We ran PET-OMAD-S (machine-learned potential) on InAlBP3 [Pmn21] and found that its lowest optical phonon frequency at Γ (imaginary shown as negative) is 61.30 1/cm, its average linear thermal expansion coefficient at room temperature is 2.415 ppm/K, its Grüneisen parameter at room temperature is 0.352, its C_p at room temperature is 120.54 J/(mol K) and its S(298.15 K) is 134.34 J/(mol K).
We ran r2SCAN+rVV10 on BaMgS2 [Pmmn] and found that its heat capacity at constant volume (50 K) is 26.8 J/(mol K), its heat capacity at constant volume (100 K) is 57.6 J/(mol K), its heat capacity at constant volume (200 K) is 84.0 J/(mol K), its heat capacity at constant volume (298 K) is 92.0 J/(mol K), its heat capacity at constant volume (600 K) is 97.6 J/(mol K) and its heat capacity at constant volume (1000 K) is 99.2 J/(mol K).
We ran r2SCAN, harmonic on V3Fe2SiN [Fd-3m] and found that its high-to-low edge ratio of the lowest-lying vibrational band gap at the r2SCAN level (1 if no gap opens) is 1.17, its E_ZPE (r2SCAN) is 56.0 meV/atom, its DFT (r2SCAN) vibrational entropy at T = 298 K is 142.8 J/(mol K) and its volumetric heat capacity at 298 K in the harmonic approximation (r2SCAN) is 3.14 MJ/(m³·K).
When Ta7Fe6 [R-3m] is calculated with r2SCAN, the mass-specific heat capacity at room temperature is 0.195 J/g·K and the electronic specific heat C_el is 6 J/(mol K).